NaGdSe2 (R-3m)
functional: DFT (r2SCAN)
density: 5.37 g/cm³
energy above competing phases: -143 meV/atom
cohesive energy: 4.50 eV/atom